hexagonal NaIr3B2 in P6/mmm; DFT-r2SCAN; intraband plasma frequency 5.35 eV; square root of the mean-square Fermi velocity 6.15 ×10⁵ m/s; λ × ρ_0 12.6 ×10⁻¹⁶ Ω m²; ħω_p,min 4.73 eV; maximum plasma energy ħω_p 6.41 eV; ρλ along the most favorable axis 8.62 ×10⁻¹⁶ Ω m²
orthorhombic CaRhZn in Pnma; DFT-r2SCAN; intraband plasma frequency 3.92 eV; square root of the mean-square Fermi velocity 5.18 ×10⁵ m/s; λ × ρ_0 17.6 ×10⁻¹⁶ Ω m²; ħω_p,min 3.26 eV; maximum plasma energy ħω_p 4.27 eV; ρλ along the most favorable axis 15.0 ×10⁻¹⁶ Ω m²
Sc2V4Si5 in Ibam; DFT-r2SCAN; intraband plasma frequency 1.02 eV; square root of the mean-square Fermi velocity 1.84 ×10⁵ m/s; λ × ρ_0 95.8 ×10⁻¹⁶ Ω m²; ħω_p,min 0.57 eV; maximum plasma energy ħω_p 1.31 eV; ρλ along the most favorable axis 61.7 ×10⁻¹⁶ Ω m²
orthorhombic V5FeRu6 in Cmmm; DFT-r2SCAN; intraband plasma frequency 4.33 eV; square root of the mean-square Fermi velocity 3.29 ×10⁵ m/s; λ × ρ_0 9.44 ×10⁻¹⁶ Ω m²; ħω_p,min 4.25 eV; maximum plasma energy ħω_p 4.44 eV; ρλ along the most favorable axis 8.76 ×10⁻¹⁶ Ω m²
Mg2VCo5B2 in P4/mbm; DFT-r2SCAN; intraband plasma frequency 2.16 eV; square root of the mean-square Fermi velocity 2.73 ×10⁵ m/s; λ × ρ_0 30.9 ×10⁻¹⁶ Ω m²; ħω_p,min 1.47 eV; maximum plasma energy ħω_p 3.12 eV; ρλ along the most favorable axis 15.4 ×10⁻¹⁶ Ω m²
Ca3Co4Ga4 in I-43m; DFT-r2SCAN; intraband plasma frequency 1.25 eV; square root of the mean-square Fermi velocity 2.14 ×10⁵ m/s; λ × ρ_0 73.2 ×10⁻¹⁶ Ω m²
orthorhombic Au3Sn2Bi3 in Cmcm; r²SCAN+rVV10; intraband plasma frequency 4.70 eV; square root of the mean-square Fermi velocity 7.38 ×10⁵ m/s; λ × ρ_0 17.6 ×10⁻¹⁶ Ω m²; ħω_p,min 3.51 eV; maximum plasma energy ħω_p 5.49 eV; ρλ along the most favorable axis 13.6 ×10⁻¹⁶ Ω m²
Sc2Pt2Ga3Al in Cm; DFT-r2SCAN; intraband plasma frequency 4.10 eV; square root of the mean-square Fermi velocity 5.51 ×10⁵ m/s; λ × ρ_0 17.2 ×10⁻¹⁶ Ω m²; ħω_p,min 3.30 eV; maximum plasma energy ħω_p 4.94 eV; ρλ along the most favorable axis 12.0 ×10⁻¹⁶ Ω m²
orthorhombic Ca2Au3 in Cmcm; DFT-r2SCAN; intraband plasma frequency 4.44 eV; square root of the mean-square Fermi velocity 6.96 ×10⁵ m/s; λ × ρ_0 18.5 ×10⁻¹⁶ Ω m²; ħω_p,min 4.06 eV; maximum plasma energy ħω_p 4.80 eV; ρλ along the most favorable axis 16.3 ×10⁻¹⁶ Ω m²
orthorhombic Sr2TlSi2 in Cmmm; DFT-r2SCAN; intraband plasma frequency 4.32 eV; square root of the mean-square Fermi velocity 7.08 ×10⁵ m/s; λ × ρ_0 19.7 ×10⁻¹⁶ Ω m²; ħω_p,min 3.40 eV; maximum plasma energy ħω_p 4.89 eV; ρλ along the most favorable axis 16.2 ×10⁻¹⁶ Ω m²
tetragonal SrPdSn2Ge in I4mm; DFT-r2SCAN; intraband plasma frequency 4.13 eV; square root of the mean-square Fermi velocity 7.28 ×10⁵ m/s; λ × ρ_0 22.6 ×10⁻¹⁶ Ω m²; ħω_p,min 3.67 eV; maximum plasma energy ħω_p 4.33 eV; ρλ along the most favorable axis 21.5 ×10⁻¹⁶ Ω m²
cubic Ba4Pt3 in I-43d; DFT-r2SCAN; intraband plasma frequency 2.00 eV; square root of the mean-square Fermi velocity 3.40 ×10⁵ m/s; λ × ρ_0 46.3 ×10⁻¹⁶ Ω m²
Sc8IrZn2 in C2/m; DFT-r2SCAN; intraband plasma frequency 1.90 eV; square root of the mean-square Fermi velocity 2.22 ×10⁵ m/s; λ × ρ_0 31.8 ×10⁻¹⁶ Ω m²; ħω_p,min 1.67 eV; maximum plasma energy ħω_p 2.06 eV; ρλ along the most favorable axis 28.6 ×10⁻¹⁶ Ω m²
orthorhombic Mg2NiPdAs2 in Ibam; DFT-r2SCAN; intraband plasma frequency 3.12 eV; square root of the mean-square Fermi velocity 4.15 ×10⁵ m/s; λ × ρ_0 21.8 ×10⁻¹⁶ Ω m²; ħω_p,min 2.51 eV; maximum plasma energy ħω_p 3.50 eV; ρλ along the most favorable axis 16.9 ×10⁻¹⁶ Ω m²
tetragonal FeCuZn6 in P4/mmm; DFT-r2SCAN; intraband plasma frequency 4.87 eV; square root of the mean-square Fermi velocity 6.17 ×10⁵ m/s; λ × ρ_0 14.5 ×10⁻¹⁶ Ω m²; ħω_p,min 2.94 eV; maximum plasma energy ħω_p 5.59 eV; ρλ along the most favorable axis 11.6 ×10⁻¹⁶ Ω m²
monoclinic MnPd8Au2 in C2/m; DFT-r2SCAN; intraband plasma frequency 4.63 eV; square root of the mean-square Fermi velocity 4.14 ×10⁵ m/s; λ × ρ_0 12.7 ×10⁻¹⁶ Ω m²; ħω_p,min 4.39 eV; maximum plasma energy ħω_p 4.97 eV; ρλ along the most favorable axis 11.8 ×10⁻¹⁶ Ω m²